First-principles data

Crystal, Symmetry, Functional, Remark, E_f [eV atom⁻¹], experiment
C20H14ClNO2, P-1, r2SCAN+rVV10, -, -0.08, -
Ba3SrSi2O8, Amm2, DFT (PBEsol), -, -2.86, -
Al2 Ga1 V2, C2/c, DFT (r2SCAN), -, -0.24, -
Ba3 Mg1 Np2 O9, C2, r2SCAN+U, -, -3.26, -
RhCu6Zn, P-6m2, DFT (r2SCAN), -, -0.02, -
P2 Pt1 Sr1, P2/m, OFR2, -, -0.96, -
Cu1 Ga2 La1 Rh1, P4/nmm, DFT (r2SCAN), -, -0.65, -
Ba2 Ir1 Nb1 O6, Fm-3m, DFT (r2SCAN), -, -2.62, -
Cs2 F1 H5 Sn1, I4mm, DFT (r2SCAN), -, -0.61, -
As4 Cu3 H1 Na5 O16, P1, r2SCAN+U, -, -1.58, -
rutile SnO2, P4_2/mnm, optB88-vdW, -, -1.84, "formation enthalpy = -580.74 kJ/mol, or -2.0063 eV/atom (cassiterite, 298 K)"
Al1 Cu3 Ti2, P6_3/mmc, DFT (r2SCAN), -, -0.28, -
Cs1 Ho1 S4 Si1, P2_12_12_1, r2SCAN+rVV10, -, -1.69, -
BaMoF5, C2/c, r2SCAN+U, -, -3.38, -
Al3 Ce1 Fe2, P6/mmm, DFT (LDA), doubtful: it includes the strain energy of another functional's geometry, -0.31, -
F6 Fr1 Re1, R-3m, DFT (r2SCAN), -, -2.63, -
Cu2ZnSiO4, C2/m, DFT (PBEsol), -, -1.50, -
Zn2Ge2Sb3P, C2, PET-OMat-S (machine-learned potential), -, -0.04, -
HfSn2S6, P-31m, DFT (r2SCAN), doubtful: it includes the strain energy of another functional's geometry, -0.89, -
Au1 Mg2 Sr1, Cmcm, hybrid DFT (HSE06), -, -0.47, -
Fe4 Hf1 Zn1, F-43m, DFT (r2SCAN), -, -0.06, -
As2 Ca1 Cu4, R-3m, DFT (r2SCAN), -, -0.41, -
Nd1 Pm1 Se4 Tl2, P2/m, r2SCAN+rVV10, -, -1.59, -
Sr2AuReO6, P21/c, DFT (r2SCAN), -, -2.14, -